BaMgAu$_{2}$Si$_{2}$ [P$\bar{3}$m1]; PBEsol; unit-cell volume (6 atoms): 126.5 Å³
Ba$_{2}$CaN$_{2}$ [I4/mmm]; r2SCAN; unit-cell volume (Z = 2): 258.9 Å³
TiSiAs [I4/mmm]; r2SCAN; unit-cell volume: 190.0 Å³; number of atoms in the cell: 12
Ag$_{2}$MnOF$_{4}$ [P4/m]; r2SCAN+U; unit-cell volume (Z = 1): 109.0 Å³
TaV$_{3}$Nb$_{2}$Ru$_{2}$ [Fmmm]; PET-OMAD-S (machine-learned potential); unit-cell volume: 470.0 Å³; number of atoms in the cell: 32
RbMgAuTe$_{2}$ [I$\bar{4}$m2]; TM; unit-cell volume (10 atoms): 299.6 Å³
Rh13Ag3In14 [P-3m1]; r2SCAN; unit-cell volume: 502.5 Å³; number of formula units Z: 1
Ca2ZnBi2 [Ibam]; PBE+D3; unit-cell volume (20 atoms): 601.1 Å³
Fr$_{2}$Rh$_{3}$S$_{4}$ [Fmmm]; r2SCAN+rVV10; unit-cell volume (Z = 4): 939.6 Å³
Mg2PdAl [P4/mmm]; LAK; unit-cell volume: 68.96 Å³; number of formula units Z: 1; volume per atom: 17.24 Å³
InGa$_{5}$AlAs$_{7}$ [R3m]; PBEsol; unit-cell volume (hexagonal axes): 984.6 Å³; number of formula units Z: 3; volume per atom: 23.44 Å³
AlGa3P3As [Pm]; r2SCAN; unit-cell volume (8 atoms): 167.3 Å³